First-principles data

When interstitial Ru in wurtzite GaN (P63mc) is calculated with r²SCAN with HSE06 band edges, the zero-phonon line (ZPL) for hole capture at q = +1 is 2.40 eV, the lattice relaxation energy for hole capture by the +1 charge state is 0.81 eV, the average phonon energy for hole capture in charge state +1 is 63 meV, the lower bound to the Huang-Rhys S factor for hole capture at a centre in charge state +1 is 13.0, the classical hole capture barrier from the configuration coordinate diagram (initial charge +1) is 0.77 eV and the peak photon energy emitted if hole capture by the +1 charge state is radiative is 1.59 eV.

When tetragonal BaIrGe (P4/nmm) is calculated with HSE, the bulk elastic modulus is 30 GPa.